First-principles data

r2SCAN+U predicts that YFe(AsO4)2 (I-4m2) has a Pugh's ductility index (B/G) of 2.35, a longitudinal speed of sound of 6.81 km s⁻¹, a shear sound velocity of 3.55 km s⁻¹, an average acoustic velocity of 3.97 km s⁻¹, a Debye temperature θD of 516 K and a κL,min of 1.5 W/(m K).

r2SCAN predicts that Zr2CuAu3Al2 (P3m1) (remark: metallic, and in good metals electrons carry most of the heat) has a Pugh's ductility index (B/G) of 2.53, a longitudinal speed of sound of 4.62 km s⁻¹, a shear sound velocity of 2.35 km s⁻¹, an average acoustic velocity of 2.64 km s⁻¹, a Debye temperature θD of 301 K and a κL,min of 0.76 W/(m K).

r2SCAN predicts that Pt9Zn2Sb (P4/mmm) (remark: metallic, and in good metals electrons carry most of the heat) has a Pugh's ductility index (B/G) of 3.11, a longitudinal speed of sound of 4.23 km s⁻¹, a shear sound velocity of 2.01 km s⁻¹, an average acoustic velocity of 2.26 km s⁻¹, a Debye temperature θD of 271 K and a κL,min of 0.74 W/(m K).

r2SCAN gives TaNiP (Pnma) (remark: metallic, and in good metals electrons carry most of the heat) a Pugh's ductility index (B/G) of 2.35, a longitudinal speed of sound of 5.75 km s⁻¹, a shear sound velocity of 3.00 km s⁻¹, an average acoustic velocity of 3.35 km s⁻¹, a Debye temperature θD of 427 K and a κL,min of 1.2 W/(m K).

r2SCAN gives ScRuIrSi2 (I-4m2) (remark: metallic, and in good metals electrons carry most of the heat) a Pugh's ductility index (B/G) of 2.03, a longitudinal speed of sound of 6.11 km s⁻¹, a shear sound velocity of 3.33 km s⁻¹, an average acoustic velocity of 3.71 km s⁻¹, a Debye temperature θD of 442 K and a κL,min of 1.1 W/(m K).

r2SCAN gives BaPtAl9 (P63/mmc) (remark: metallic, and in good metals electrons carry most of the heat) a Pugh's ductility index (B/G) of 1.82, a longitudinal speed of sound of 5.45 km s⁻¹, a shear sound velocity of 3.07 km s⁻¹, an average acoustic velocity of 3.42 km s⁻¹, a Debye temperature θD of 380 K and a κL,min of 0.90 W/(m K).

r2SCAN predicts that trigonal Ti2Ta4W3 (P-3m1) (remark: metallic, and in good metals electrons carry most of the heat) has a Pugh's ductility index (B/G) of 3.16, a longitudinal speed of sound of 4.48 km s⁻¹, a shear sound velocity of 2.12 km s⁻¹, an average acoustic velocity of 2.38 km s⁻¹, a Debye temperature θD of 276 K and a κL,min of 0.74 W/(m K).

r2SCAN+rVV10 predicts that monoclinic Hf3Te4 (C2/m) (remark: metallic, and in good metals electrons carry most of the heat) has a Pugh's ductility index (B/G) of 1.76, a longitudinal speed of sound of 3.64 km s⁻¹, a shear sound velocity of 2.07 km s⁻¹, an average acoustic velocity of 2.30 km s⁻¹, a Debye temperature θD of 231 K and a κL,min of 0.49 W/(m K).